Calculated properties

HSE06 hybrid DFT gives Cu1 Li2 S4 Ta1 (P4̄2m) a calculated band gap of 3.36 eV. r2SCAN meta-GGA gives La6CuIn3 (Pnnm) a calculated band gap of 0.00 eV. HSE06 hybrid DFT gives Co4 Ge2 Hf1 Si2 Ta2 (Immm) a calculated band gap of 0.00 eV. GW (G0W0 from r2SCAN) predicts that ordered MgSn₀.₅Si₀.₅N₂ (I4̄2m) has a calculated band gap of 3.05 eV. HSE06 hybrid DFT predicts that BaLaO (P4/nmm) has a calculated band gap of 0.00 eV. HSE06 hybrid DFT predicts that Cu2 F6 Li1 (P4₂/mnm) has a calculated band gap of 1.46 eV. r2SCAN+rVV10 gives TlYI4 (C2/m) a calculated band gap of 1.99 eV. PBE0 predicts that Cs3BaPb2Po(CO3)2F3 (P3m1) has a calculated band gap of 2.02 eV.